Simulation summary

Li₂MgS₂Se₂Si₄ (P-3m1, no. 164) by HSE06 => theoretical E_g^dir 1.46 eV, theoretical band gap with SOC 1.40 eV
AsN₂Na (I-42d, no. 122) by HSE06 => theoretical E_g^dir 4.61 eV
HLi₂O₈P₂Sc (P2₁, no. 4) by HSE06 => theoretical E_g^dir 7.01 eV, theoretical band gap with SOC 6.96 eV
GeMgN₄TiZn (I-4, no. 82) by r2SCAN => theoretical E_g^dir 3.61 eV